{"formula": "BaSr7Ac8Ga8Ti8O48", "sg": "F-43m", "xc": "PBE0", "energy relative to the most stable decomposition products [meV atom⁻¹]": 8}
{"formula": "Pb5Zr2Ti3O15", "sg": "Pmm2", "xc": "DFT-r2SCAN", "remark": "with spin-orbit coupling", "energy relative to the most stable decomposition products [meV atom⁻¹]": 34}
{"formula": "CuMg3SbF5", "sg": "P2_1", "xc": "r2SCAN+rVV10", "energy relative to the most stable decomposition products [meV atom⁻¹]": 59, "electronic DOS g(EF) [per eV per atom]": 0.07}
{"formula": "BaSn3O4", "sg": "P-62c", "xc": "r2SCAN+rVV10", "remark": "with spin-orbit coupling", "energy relative to the most stable decomposition products [meV atom⁻¹]": 51}
{"formula": "Ni2HfO5", "sg": "Pbam", "xc": "r2SCAN+U", "energy relative to the most stable decomposition products [meV atom⁻¹]": 81}
{"formula": "HoErOsB6", "sg": "Pbam", "xc": "r2SCAN+rVV10", "energy relative to the most stable decomposition products [meV atom⁻¹]": -7, "electronic DOS g(EF) [per eV per atom]": 0.07}
{"formula": "Ta3As2Se", "sg": "P-62m", "xc": "r2SCAN+rVV10", "remark": "with spin-orbit coupling", "energy relative to the most stable decomposition products [meV atom⁻¹]": 86}
{"formula": "PdSn4", "sg": "Ccce", "xc": "DFT-r2SCAN", "energy relative to the most stable decomposition products [meV atom⁻¹]": 55, "electronic DOS g(EF) [per eV per atom]": 0.32}
{"formula": "AgAuInGaTe3Se", "sg": "P1", "xc": "DFT-r2SCAN", "energy relative to the most stable decomposition products [meV atom⁻¹]": 47}
{"formula": "In4Bi3As", "sg": "P-43m", "xc": "r2SCAN+rVV10", "remark": "with spin-orbit coupling", "energy relative to the most stable decomposition products [meV atom⁻¹]": 34}
{"formula": "MgCdInAsSe2", "sg": "P3m1", "xc": "DFT-r2SCAN", "energy relative to the most stable decomposition products [meV atom⁻¹]": 19}